Computed values

Q: What does r2SCAN meta-GGA give for orthorhombic Pr1 Si1 in Pnma, #62?
A: The conventional cell volume (Z = 4) is 198.2 Å³.

Q: What does r2SCAN+rVV10 give for trigonal In4 Te5 in P-3m1, #164?
A: The unit cell volume is 276.0 Å³, the number of formula units Z is 1 and the volume per atom is 30.67 Å³.

Q: What does r2SCAN+U give for rhombohedral Fe1 Mn1 O4 Y1 in R3m, #160?
A: The unit-cell volume (hexagonal axes, Z = 3) is 271.1 Å³.

Q: What does GGA-PBEsol give for Ca7As3O2 in I4/mmm?
A: The volume of the unit cell (24 atoms) is 509.6 Å³.

Task: estimate the r2SCAN meta-GGA result for triclinic Cu4 S1 Se4 Sr4 Te1 in P-1, #2.
Answer: unit cell volume 359.2 Å³ and number of atoms in the cell 14

Q: What does r2SCAN+rVV10 give for tetragonal Sr1 Zn4 in I4/mmm, #139?
A: The conventional cell volume is 190.6 Å³, the number of atoms in the cell is 10 and the volume per atom is 19.06 Å³.

Q: What does r2SCAN meta-GGA give for Ti3SnO in Cmcm?
A: The cell volume (Z = 4) is 296.2 Å³ and the volume per atom is 14.81 Å³.

Task: estimate the HSE12s result for KBiZr2O6 in R3.
Answer: unit cell volume (hexagonal axes, Z = 3) 426.7 Å³

Q: What does r2SCAN meta-GGA give for tetragonal Gd1 Li1 S2 in I41/amd, #141?
A: The volume of the unit cell (Z = 4) is 339.4 Å³.

Task: estimate the r2SCAN meta-GGA result for monoclinic As3 Cd1 In2 P1 Sn1 in Cm, #8.
Answer: volume of the conventional unit cell (Z = 2) 443.3 Å³

Task: estimate the PET-OMAD-S (machine-learned potential) result for monoclinic Ge1 Ni2 Si1 in P21/m, #11.
Answer: conventional cell volume 99.78 Å³ and number of atoms in the cell 8

Task: estimate the MACE-MPA-0 (machine-learned potential) result for SiSn in P63mc.
Answer: unit-cell volume 327.8 Å³ and number of atoms in the cell 12